Computed values

r2SCAN meta-GGA run on tetragonal In3Ga2P5 (space group I-4m2, #119) finished: cell volume V = 468.6 Å³, number of atoms in the cell = 20
DFT (PBEsol) run on orthorhombic TiTaW2 (space group Pmmm, #47) finished: unit cell volume = 64.22 Å³, number of formula units Z = 1
r2SCAN meta-GGA run on tetragonal Y2AgCuO4 (space group I4/mmm, #139) finished: volume of the conventional unit cell (16 atoms) = 225.4 Å³
PET-OMat-S (machine-learned potential) run on Ti6CrMn3Ir2 (space group Amm2) finished: volume of the unit cell (Z = 2) = 335.8 Å³
PET-OMat-S (machine-learned potential) run on orthorhombic Mg2Hf2Zn3Cd (space group Fmmm, #69) finished: unit cell volume (32 atoms) = 600.2 Å³
r2SCAN meta-GGA run on orthorhombic BaPt2P4 (space group Immm, #71) finished: volume of the conventional unit cell = 278.1 Å³, number of atoms in the cell = 14
r2SCAN meta-GGA run on Na2NiRh2Se6 (space group C2/m) finished: unit-cell volume = 475.6 Å³, number of formula units Z = 2
MACE-MPA-0 (machine-learned potential) run on monoclinic Ga5P4As (space group Cm, #8) finished: unit cell volume (20 atoms) = 428.2 Å³, volume per atom = 21.41 Å³